Calculated properties

r2SCAN predicts that tetragonal AgF8LaSr2 (I4/mmm) (remark: without LO-TO splitting) has a highest phonon wavenumber at q = 0 (without LO–TO splitting) of 403 cm^-1. r2SCAN gives orthorhombic CaCuLaSSe2 (Cmcm) (remark: has imaginary modes; without LO-TO splitting) a highest phonon wavenumber at q = 0 (without LO–TO splitting) of 264 cm^-1.